First-principles data

Task: estimate the r²SCAN+rVV10 result for hexagonal Ac₃Bi₅Ti in P6₃/mcm.
Answer: unit-cell volume 575.5 Å³, number of atoms in the cell 18 and volume per atom 31.97 Å³

Task: estimate the r2SCAN result for AlB2-type B₂Lu.
Answer: cell volume V (Z = 1) 33.33 Å³

Task: estimate the LDA result for LiF in Fm-3m.
Answer: unit cell volume 60.84 Å³ and number of formula units Z 4

Task: estimate the r²SCAN+rVV10 result for tetragonal GeMn₂Rh in P4/mmm.
Answer: conventional cell volume (4 atoms) 55.88 Å³

Task: estimate the PBEsol result for trigonal C₃HfRu₉Zr₂ in P-3m1.
Answer: volume of the unit cell 198.4 Å³ and number of atoms in the cell 15

Q: What does LDA give for In6P2As3Sb in P-4m2?
A: The unit cell volume (Z = 1) is 331.8 Å³ and the volume per atom is 27.65 Å³.

Q: What does r2SCAN give for tetragonal Pr₃Si₂ in P4/mbm?
A: The unit cell volume (Z = 2) is 272.3 Å³ and the volume per atom is 27.23 Å³.

Task: estimate the r2SCAN result for L12 TiZn₃.
Answer: cell volume (4 atoms) 58.40 Å³

Task: estimate the r2SCAN result for cubic CeGe₃Ru in Pm-3n.
Answer: cell volume V 739.6 Å³ and number of atoms in the cell 40

Task: estimate the PET-MAD-S 1.6+D3(BJ) (machine-learned potential) result for trigonal AlGa₇N₈ in P3m1.
Answer: unit cell volume 178.4 Å³, number of formula units Z 1 and volume per atom 11.15 Å³

Q: What does HSE06 give for Sc4SbTe4 in C2/m?
A: The cell volume V is 498.0 Å³ and the number of atoms in the cell is 18.

Task: estimate the r²SCAN+rVV10 result for BaInGeH in P3m1.
Answer: unit-cell volume 481.6 Å³ and number of formula units Z 5

Task: estimate the PET-OMAD-S (machine-learned potential) result for Ba2ZnN2 in I4/mmm.
Answer: unit-cell volume (Z = 2) 218.9 Å³ and volume per atom 21.89 Å³

Task: estimate the rigid-ion Morse (force field) result for rhombohedral Mg₃O₈Sn₂Zn in R-3m.
Answer: cell volume (hexagonal axes, 42 atoms) 483.3 Å³ and volume per atom 11.51 Å³

Q: What does PBE+U give for Li₂O₄W-I?
A: The unit cell volume (hexagonal axes, Z = 18) is 1780 Å³ and the volume per atom is 14.13 Å³.

Q: What does AM05 give for Ag3IBr2 in P-3m1?
A: The unit-cell volume is 147.5 Å³ and the number of formula units Z is 1.

Q: What does PBEsol give for cubic BiLaNi in F-43m?
A: The volume of the conventional unit cell is 291.0 Å³, the number of atoms in the cell is 12 and the volume per atom is 24.25 Å³.

Q: What does r2SCAN give for tetragonal NTiV in P4/nmm?
A: The volume of the unit cell (Z = 2) is 65.88 Å³.

Q: What does r2SCAN give for orthorhombic Mn₃Ti₃V₂ in Immm?
A: The unit cell volume (Z = 2) is 217.9 Å³ and the volume per atom is 13.62 Å³.

Q: What does HSEsol give for rhombohedral Au₃KS₂ in R-3m?
A: The unit cell volume (hexagonal axes) is 571.3 Å³, the number of atoms in the cell is 18 and the volume per atom is 31.74 Å³.

Q: What does PBE give for orthorhombic In₂O₃ in Pnma?
A: The cell volume V (20 atoms) is 255.6 Å³.

Q: What does r2SCAN give for tetragonal Au₂HfIn₂Pd₂Zr in P-4m2?
A: The unit cell volume is 147.5 Å³, the number of formula units Z is 1 and the volume per atom is 18.44 Å³.

Task: estimate the PET-OMat-S (machine-learned potential) result for tetragonal MgMoO₆Pb₂ in I4/m.
Answer: unit cell volume (Z = 2) 259.6 Å³

Task: estimate the r²SCAN+rVV10 result for Heusler PbPd₂Y in Fm-3m.
Answer: unit cell volume 315.4 Å³ and number of formula units Z 4